- δ′-Ti2N in I41/amd: GGA-PBE unit cell volume (Z = 4) 153.2 Å³
- PdIn in Pnma: r²SCAN conventional cell volume 145.4 Å³, number of formula units Z 4
- cubic Cs₂BiF₆ in Fm3̄m: GGA-PBEsol cell volume 806.2 Å³, number of formula units Z 4
- TaCo2Cu in P4/mmm: SG4 cell volume V 47.87 Å³, number of formula units Z 1